{"formula": "Lu2Pt", "sg": "Pnma", "xc": "DFT-r2SCAN", "volume of the unit cell [Å³]": 277.2, "number of atoms in the cell": 12}
{"formula": "ordered IrBr0.5Cl2.5", "sg": "Cm", "xc": "DFT-r2SCAN", "volume of the unit cell (16 atoms) [Å³]": 387.7}
{"formula": "CaPdCu3Bi", "sg": "R3m", "xc": "DFT-r2SCAN", "volume of the conventional unit cell (hexagonal axes, 18 atoms) [Å³]": 304.2}
{"formula": "Heusler YMgZn2", "xc": "DFT-r2SCAN", "unit-cell volume (16 atoms) [Å³]": 313.0}
{"formula": "LiZn2BO4", "sg": "Pmn21", "xc": "DFT-r2SCAN", "unit cell volume [Å³]": 151.8, "number of formula units Z": 2}
{"formula": "ordered Sn0.75Ge0.25", "sg": "Fm-3m", "xc": "DFT-r2SCAN", "unit-cell volume (16 atoms) [Å³]": 397.3, "volume per atom [Å³]": 24.83}
{"formula": "trichloroethane", "sg": "P2_1/c", "xc": "r2SCAN+rVV10", "unit cell volume (Z = 4) [Å³]": 478.4}
{"formula": "Sn2PSe2", "sg": "C2/m", "xc": "rev-vdW-DF2", "unit-cell volume [Å³]": 245.4, "number of formula units Z": 2, "volume per atom [Å³]": 24.54}
{"formula": "potassium hydrosulfide", "sg": "P1", "xc": "PET-MAD-S 1.6+D3(BJ) (machine-learned potential)", "volume of the conventional unit cell [Å³]": 123.7, "number of atoms in the cell": 6}
{"formula": "CdHg4S3Te2", "sg": "Imm2", "xc": "DFT-r2SCAN", "volume of the unit cell [Å³]": 592.3, "number of formula units Z": 2}
{"formula": "Ta2NbB4", "sg": "P1", "xc": "DFT-PBEsol", "unit cell volume [Å³]": 143.2, "number of formula units Z": 2, "volume per atom [Å³]": 10.23}
{"formula": "Al2NP", "sg": "R3m", "xc": "DFT (LDA)", "volume of the unit cell (hexagonal axes, 12 atoms) [Å³]": 175.7}